Within r2SCAN+rVV10, C8H9N3O2S2 [P-1, No. 2] is found to have a mean atoms-in-molecules (AIM) basin volume for C of 9.1 Å3, a mean atoms-in-molecules (AIM) basin volume for H of 5.9 Å3, a mean atoms-in-molecules (AIM) basin volume for O of 18.4 Å3, a mean atoms-in-molecules (AIM) basin volume for N of 14.6 Å3 and a mean atoms-in-molecules (AIM) basin volume for S of 14.4 Å3.
P11I3 [Cm] was studied in r2SCAN+rVV10, where its mean atoms-in-molecules (AIM) basin volume for P equals 21.7 Å3 and its mean atoms-in-molecules (AIM) basin volume for I equals 42.4 Å3.
Within r2SCAN+rVV10, Na3GeSe3 [P2_1/c, No. 14] is found to have a mean atoms-in-molecules (AIM) basin volume for Na of 10.3 Å3, a mean atoms-in-molecules (AIM) basin volume for Ge of 16.4 Å3 and a mean atoms-in-molecules (AIM) basin volume for Se of 42.7 Å3.
Ga2O3 [R-3, No. 148] was studied in r2SCAN, where its mean atoms-in-molecules (AIM) basin volume for Ga equals 7.3 Å3 and its mean atoms-in-molecules (AIM) basin volume for O equals 12.0 Å3.
Within r2SCAN+rVV10, KZnSbS3 [P2_1/m, No. 11] is found to have a mean atoms-in-molecules (AIM) basin volume for K of 20.8 Å3, a mean atoms-in-molecules (AIM) basin volume for Zn of 13.1 Å3, a mean atoms-in-molecules (AIM) basin volume for Sb of 22.7 Å3 and a mean atoms-in-molecules (AIM) basin volume for S of 30.5 Å3.
Within r2SCAN, ScPd2Cd [Fm-3m, No. 225] is found to have a mean atoms-in-molecules (AIM) basin volume for Sc of 10.6 Å3, a mean atoms-in-molecules (AIM) basin volume for Pd of 20.7 Å3 and a mean atoms-in-molecules (AIM) basin volume for Cd of 17.0 Å3.
Within r2SCAN, RbLiMgO2 [C2/m, No. 12] is found to have a mean atoms-in-molecules (AIM) basin volume for Rb of 23.5 Å3, a mean atoms-in-molecules (AIM) basin volume for Li of 2.9 Å3, a mean atoms-in-molecules (AIM) basin volume for Mg of 5.2 Å3 and a mean atoms-in-molecules (AIM) basin volume for O of 18.9 Å3.
Within r2SCAN, Au8Al2Sn [C2/m, No. 12] is found to have a mean atoms-in-molecules (AIM) basin volume for Au of 20.8 Å3, a mean atoms-in-molecules (AIM) basin volume for Al of 6.2 Å3 and a mean atoms-in-molecules (AIM) basin volume for Sn of 19.0 Å3.
C4H10CuN2O4 [C2/m, No. 12] was studied in r2SCAN+rVV10, where its mean atoms-in-molecules (AIM) basin volume for N equals 14.1 Å3, its mean atoms-in-molecules (AIM) basin volume for H equals 4.2 Å3, its mean atoms-in-molecules (AIM) basin volume for Cu equals 10.5 Å3, its mean atoms-in-molecules (AIM) basin volume for C equals 6.5 Å3 and its mean atoms-in-molecules (AIM) basin volume for O equals 16.1 Å3.
InZrS2 [P-3m1, No. 164] was studied in r2SCAN, where its mean atoms-in-molecules (AIM) basin volume for In equals 28.9 Å3, its mean atoms-in-molecules (AIM) basin volume for Zr equals 12.7 Å3 and its mean atoms-in-molecules (AIM) basin volume for S equals 25.9 Å3.
Np3Te4 [I-43d, No. 220] was studied in r2SCAN+rVV10, where its mean atoms-in-molecules (AIM) basin volume for Np equals 23.3 Å3 and its mean atoms-in-molecules (AIM) basin volume for Te equals 35.2 Å3.
Eu2NiMnO6 [P2_1/c, No. 14] was studied in r2SCAN+U, where its mean atoms-in-molecules (AIM) basin volume for Eu equals 14.4 Å3, its mean atoms-in-molecules (AIM) basin volume for Ni equals 8.1 Å3, its mean atoms-in-molecules (AIM) basin volume for Mn equals 6.5 Å3 and its mean atoms-in-molecules (AIM) basin volume for O equals 11.3 Å3.
Cu5ZnGe [C2/c] was studied in r2SCAN, where its mean atoms-in-molecules (AIM) basin volume for Cu equals 12.1 Å3, its mean atoms-in-molecules (AIM) basin volume for Zn equals 12.3 Å3 and its mean atoms-in-molecules (AIM) basin volume for Ge equals 15.5 Å3.
Within r2SCAN+rVV10, Rb2YPuSe4 [P2/m] is found to have a mean atoms-in-molecules (AIM) basin volume for Rb of 28.4 Å3, a mean atoms-in-molecules (AIM) basin volume for Y of 15.6 Å3, a mean atoms-in-molecules (AIM) basin volume for Pu of 21.8 Å3 and a mean atoms-in-molecules (AIM) basin volume for Se of 38.4 Å3.
Within r2SCAN+U, Rb2PuI4Br2 [C2/m, No. 12] is found to have a mean atoms-in-molecules (AIM) basin volume for Rb of 32.5 Å3, a mean atoms-in-molecules (AIM) basin volume for Pu of 20.2 Å3, a mean atoms-in-molecules (AIM) basin volume for I of 54.0 Å3 and a mean atoms-in-molecules (AIM) basin volume for Br of 42.7 Å3.
Within r2SCAN, Hf2InB2 [Cmmm, No. 65] is found to have a mean atoms-in-molecules (AIM) basin volume for Hf of 14.1 Å3, a mean atoms-in-molecules (AIM) basin volume for In of 25.1 Å3 and a mean atoms-in-molecules (AIM) basin volume for B of 10.4 Å3.
LaYRh2 [P4/mmm, No. 123] was studied in r2SCAN, where its mean atoms-in-molecules (AIM) basin volume for La equals 20.6 Å3, its mean atoms-in-molecules (AIM) basin volume for Y equals 14.7 Å3 and its mean atoms-in-molecules (AIM) basin volume for Rh equals 25.1 Å3.
Within r2SCAN, SrCaSbF2 [I4mm, No. 107] is found to have a mean atoms-in-molecules (AIM) basin volume for Sr of 17.9 Å3, a mean atoms-in-molecules (AIM) basin volume for Ca of 13.2 Å3, a mean atoms-in-molecules (AIM) basin volume for Sb of 47.5 Å3 and a mean atoms-in-molecules (AIM) basin volume for F of 13.9 Å3.
Within r2SCAN, NbIrCuGa [F-43m, No. 216] is found to have a mean atoms-in-molecules (AIM) basin volume for Nb of 12.8 Å3, a mean atoms-in-molecules (AIM) basin volume for Ir of 20.9 Å3, a mean atoms-in-molecules (AIM) basin volume for Cu of 12.1 Å3 and a mean atoms-in-molecules (AIM) basin volume for Ga of 12.6 Å3.
Within r2SCAN, SrAg5Sn2 [Immm, No. 71] is found to have a mean atoms-in-molecules (AIM) basin volume for Sr of 21.0 Å3, a mean atoms-in-molecules (AIM) basin volume for Ag of 22.3 Å3 and a mean atoms-in-molecules (AIM) basin volume for Sn of 25.7 Å3.
ScPaS3 [Cmcm, No. 63] was studied in r2SCAN, where its mean atoms-in-molecules (AIM) basin volume for Sc equals 10.2 Å3, its mean atoms-in-molecules (AIM) basin volume for Pa equals 20.1 Å3 and its mean atoms-in-molecules (AIM) basin volume for S equals 24.8 Å3.
Within r2SCAN, AgAu4Zn5 [P4/mmm, No. 123] is found to have a mean atoms-in-molecules (AIM) basin volume for Ag of 17.7 Å3, a mean atoms-in-molecules (AIM) basin volume for Au of 20.0 Å3 and a mean atoms-in-molecules (AIM) basin volume for Zn of 11.6 Å3.
TiNi9In2 [P4/mmm, No. 123] was studied in r2SCAN, where its mean atoms-in-molecules (AIM) basin volume for Ti equals 8.9 Å3, its mean atoms-in-molecules (AIM) basin volume for Ni equals 12.2 Å3 and its mean atoms-in-molecules (AIM) basin volume for In equals 14.0 Å3.
Within r2SCAN, Mn3Ni2RhP3 [Amm2, No. 38] is found to have a mean atoms-in-molecules (AIM) basin volume for Mn of 10.1 Å3, a mean atoms-in-molecules (AIM) basin volume for Ni of 10.8 Å3, a mean atoms-in-molecules (AIM) basin volume for Rh of 15.1 Å3 and a mean atoms-in-molecules (AIM) basin volume for P of 15.0 Å3.